First-principles data

formula; method; remark; thermoelectric power at room temperature [μV/K]
Ca36Mg45Zr19 metallic glass; r²SCAN; "a learned potential made the glass; the alloy has partly unmixed; not converged"; 2.9
amorphous Ta71N29; r²SCAN; "a learned potential made the glass; some cells are partly ordered; not converged"; -3.5
amorphous Ni40Pd40P20; r²SCAN; "a learned potential made the glass; not converged"; 1.4
Si26Ta74 metallic glass; r²SCAN; "a learned potential made the glass; not converged"; 1.5
P5Si28Ti16Zr51 metallic glass; r²SCAN; "a learned potential made the glass; not converged"; 1.8